DFT results

We ran r²SCAN on Nb<sub>14</sub>IrGa [Cmmm] and found that its energy above hull is 45 meV/atom, its cohesive energy is 6.40 eV/atom, its states at Fermi level is 0.81 per eV per atom, its unenhanced Sommerfeld coefficient is 30.7 mJ/(mol K²), its density is 9.25 g/cm³ and its formation energy with spin-orbit coupling is -0.152 eV/atom.
We ran PBEsol+DMFT on LaFe [Cmcm] and found that its electronic heat capacity coefficient γ is 25.62 mJ/(mol K²).
When TiAgAl<sub>2</sub> [P4/mmm] is calculated with PET-OMAD-S (machine-learned potential), the lowest optical phonon at the zone centre (negative if imaginary) is 93.09 cm⁻¹, the mean linear thermal expansion coefficient at 300 K is 12.20 10⁻⁶/K, the mean Grüneisen parameter at 300 K is 1.618, the heat capacity at constant pressure at 300 K is 92.88 J/(mol K) and the entropy at 298.15 K is 116.52 J/(mol K).
We ran r²SCAN on Mg<sub>3</sub>TiPt<sub>4</sub> [Pmma] and found that its energy above hull is 5 meV/atom, its cohesive energy is 5.00 eV/atom, its states at Fermi level is 0.36 per eV per atom, its unenhanced Sommerfeld coefficient is 6.72 mJ/(mol K²), its density is 12.06 g/cm³ and its formation energy with spin-orbit coupling is -0.906 eV/atom.
We ran GGA-PBEsol on InSb (indium(III) antimonide) [P4<sub>2</sub>/mnm] and found that its lowest optical phonon at the zone centre (negative if imaginary) is 10.76 cm⁻¹, its mean linear thermal expansion coefficient at 300 K is 4.604 10⁻⁶/K, its mean Grüneisen parameter at 300 K is 0.486, its heat capacity at constant pressure at 300 K is 48.52 J/(mol K) and its entropy at 298.15 K is 90.26 J/(mol K). As measured, InSb (F-43m) has a linear thermal expansion coefficient of 4.9 10⁻⁶/K (293 to 333 K), a Grüneisen parameter of 0.56 (high-temperature value, thermal expansion) and a standard entropy of 86.2 J/(mol K) (298.15 K). As measured, InSb (zincblende, F-43m) has a heat capacity of 48 J/(mol K).
We ran r2SCAN+rVV10 on Sr<sub>5</sub>Sn<sub>2</sub>Bi<sub>2</sub> [Cmce] and found that its energy above hull is 48 meV/atom, its cohesive energy is 3.35 eV/atom, its states at Fermi level is 0.18 per eV per atom, its unenhanced Sommerfeld coefficient is 3.69 mJ/(mol K²), its density is 5.47 g/cm³ and its formation energy with spin-orbit coupling is -0.937 eV/atom.
We ran r²SCAN on Bi<sub>4</sub>O<sub>7</sub> [P-1] and found that its vibrational entropy (50 K) is 41 J/(mol K), its vibrational entropy (100 K) is 107 J/(mol K), its vibrational entropy (200 K) is 220 J/(mol K), its vibrational entropy (298 K) is 307 J/(mol K), its vibrational entropy (600 K) is 482 J/(mol K) and its vibrational entropy (1000 K) is 617 J/(mol K).
We ran PBEsol+DMFT on VGe2 [Fddd] and found that its electronic heat capacity coefficient γ is 7.170 mJ/(mol K²).
We ran r²SCAN on BaAu<sub>2</sub> [P6/mmm] and found that its energy above hull is 0.0 meV/atom, its cohesive energy is 3.78 eV/atom, its states at Fermi level is 0.29 per eV per atom, its unenhanced Sommerfeld coefficient is 2.04 mJ/(mol K²), its density is 10.36 g/cm³ and its formation energy with spin-orbit coupling is -0.798 eV/atom.
We ran r²SCAN on NbPt<sub>5</sub>Zn<sub>4</sub> [P4/mmm] and found that its energy above hull is 9 meV/atom, its cohesive energy is 4.72 eV/atom, its states at Fermi level is 0.30 per eV per atom, its unenhanced Sommerfeld coefficient is 7.2 mJ/(mol K²), its density is 15.16 g/cm³ and its formation energy with spin-orbit coupling is -0.624 eV/atom.
When ordered In<sub>0.25</sub>Ga<sub>0.75</sub>Sb [P-43m] is calculated with r2SCAN+rVV10, the isochoric heat capacity (50 K) is 19.4 J/(mol K), the isochoric heat capacity (100 K) is 35.2 J/(mol K), the isochoric heat capacity (200 K) is 45.2 J/(mol K), the isochoric heat capacity (298 K) is 47.6 J/(mol K), the isochoric heat capacity (600 K) is 49.4 J/(mol K) and the isochoric heat capacity (1000 K) is 49.6 J/(mol K).
We ran r²SCAN on LaCo<sub>2</sub>As<sub>2</sub> [I4/mmm] and found that its energy above hull is 59 meV/atom, its cohesive energy is 4.58 eV/atom, its states at Fermi level is 0.50 per eV per atom, its unenhanced Sommerfeld coefficient is 5.90 mJ/(mol K²) and its density is 7.83 g/cm³.
When In2Si2O7 [C2/m] is calculated with r2SCAN, harmonic, the ratio of the lowest phonon gap's upper edge to its lower (1 if there is no gap) by r2SCAN is 1.03, the zero-point energy by r2SCAN is 85.2 meV per atom and the vibrational entropy at 298 K by r2SCAN is 184 J/(mol K).
When Pt2Al is calculated with r²SCAN, the volume change on forming from the elements is -5.70 %, the heat of formation is -262.2 kJ/mol, the energy above competing phases is -6.0 kJ/mol, the Young's modulus is 248 GPa, the bulk modulus is 226 GPa and the shear modulus is 94 GPa.
We ran r2SCAN+U on Ba<sub>2</sub>ZrMoO<sub>6</sub> [I4/mmm] and found that its vibrational entropy (50 K) is 18 J/(mol K), its vibrational entropy (100 K) is 66 J/(mol K), its vibrational entropy (200 K) is 162 J/(mol K), its vibrational entropy (298 K) is 238 J/(mol K), its vibrational entropy (600 K) is 394 J/(mol K) and its vibrational entropy (1000 K) is 517 J/(mol K).
When SmRe4Si2 [P42/mnm] is calculated with r²SCAN (remark: 4f levels left out), the energy above hull is 18 meV/atom, the states at Fermi level is 0.51 per eV per atom, the unenhanced Sommerfeld coefficient is 8.40 mJ/(mol K²), the density is 13.96 g/cm³ and the formation energy with spin-orbit coupling is -0.478 eV/atom.
When La<sub>5</sub>Ni<sub>5</sub>Zn<sub>2</sub> [C2/m] is calculated with r²SCAN, the energy above hull is 51 meV/atom, the cohesive energy is 4.08 eV/atom, the states at Fermi level is 0.56 per eV per atom, the unenhanced Sommerfeld coefficient is 15.7 mJ/(mol K²) and the density is 7.12 g/cm³.
We ran r²SCAN on HfZr<sub>2</sub>TaN<sub>4</sub> [P2/m] and found that its energy above hull is 115 meV/atom, its cohesive energy is 7.30 eV/atom, its states at Fermi level is 0.34 per eV per atom, its unenhanced Sommerfeld coefficient is 6.48 mJ/(mol K²), its density is 10.76 g/cm³ and its formation energy with spin-orbit coupling is -1.693 eV/atom.
When BaPt<sub>2</sub>Ni [R-3m] is calculated with PBEsol+DMFT, the electronic heat capacity coefficient γ is 9.156 mJ/(mol K²).
We ran r²SCAN on Ni<sub>4</sub>Au<sub>2</sub>Sn<sub>7</sub> [C2/m] and found that its energy above hull is 27 meV/atom, its cohesive energy is 3.88 eV/atom, its states at Fermi level is 0.34 per eV per atom, its unenhanced Sommerfeld coefficient is 10.5 mJ/(mol K²), its density is 9.66 g/cm³ and its formation energy with spin-orbit coupling is -0.164 eV/atom.
We ran r2SCAN+rVV10 on Sr<sub>5</sub>Ca<sub>2</sub>Bi<sub>5</sub> [C2/m] and found that its energy above hull is 90 meV/atom, its cohesive energy is 3.26 eV/atom, its states at Fermi level is 0.27 per eV per atom, its unenhanced Sommerfeld coefficient is 7.6 mJ/(mol K²), its density is 5.45 g/cm³ and its formation energy with spin-orbit coupling is -1.017 eV/atom.
We ran r²SCAN on LaPt<sub>2</sub>Zn<sub>9</sub> [I4<sub>1</sub>/amd] and found that its energy above hull is 0.0 meV/atom, its cohesive energy is 2.87 eV/atom, its states at Fermi level is 0.46 per eV per atom, its unenhanced Sommerfeld coefficient is 13.0 mJ/(mol K²), its density is 9.63 g/cm³ and its formation energy with spin-orbit coupling is -0.483 eV/atom.
When V<sub>7</sub>Mo<sub>3</sub>Cr<sub>2</sub> [I4/mmm] is calculated with r²SCAN, the energy above hull is 45 meV/atom, the cohesive energy is 4.75 eV/atom, the states at Fermi level is 0.97 per eV per atom, the unenhanced Sommerfeld coefficient is 27.6 mJ/(mol K²) and the density is 7.60 g/cm³.
When NiPt2Cu [Pmmm] is calculated with PBEsol+DMFT, the electronic heat capacity coefficient γ is 27.404 mJ/(mol K²).